DFT results

Fr2KAgF6 [Fm-3m] was studied in r2SCAN, where its Neel temperature equals 5.4 K, its mean field temperature equals 7.3 K, its Curie Weiss temperature equals -8.8 K and its magnon bandwidth equals 2.1 meV.
As measured, CuO4Se (Pnma) has a Néel temperature of 34 K. Within r2SCAN, orthorhombic CuO4Se [#62] (remark: Some of its fitted couplings may be false, so none of these values can be relied on) is found to have a Neel temperature of 34 K, a mean field temperature of 55 K, a Curie Weiss temperature of -49 K, a magnon bandwidth of 30 meV and a fastest magnon speed of 16 km/s.
Within r²SCAN+rVV10, Rb2OsBr4F2 [C2/m] is found to have a Neel temperature of 8.1 K, a mean field temperature of 11 K, a Curie Weiss temperature of -11 K, a magnon bandwidth of 3.3 meV, a fastest magnon speed of 2.3 km/s and a slowest magnon speed of 1.3 km/s.
Within r²SCAN+U+rVV10, tetragonal Fr2NiO2 [#139] is found to have a Neel temperature of 6.1 K, a mean field temperature of 14 K, a Curie Weiss temperature of -21 K, a magnon bandwidth of 4.6 meV and a fastest magnon speed of 3.1 km/s.
orthorhombic CoSc2Si [#38] was studied in r2SCAN, where its Neel temperature equals 331 K, its mean field temperature equals 455 K and its Curie Weiss temperature equals 342 K.
Within r2SCAN, orthorhombic Ba4O8PdTa [#65] is found to have a Neel temperature of 50 K, a mean field temperature of 103 K, a Curie Weiss temperature of -98 K and a magnon bandwidth of 64 meV.
orthorhombic Cl2Co2O5Sr3 [#44] was studied in r2SCAN, where its Neel temperature equals 491 K, its mean field temperature equals 1030 K, its Curie Weiss temperature equals -920 K, its magnon bandwidth equals 158 meV and its fastest magnon speed equals 64 km/s.
tetragonal PdRhTi2 [#123] was studied in r2SCAN, where its Neel temperature equals 152 K, its mean field temperature equals 254 K, its Curie Weiss temperature equals 196 K and its magnon bandwidth equals 487 meV.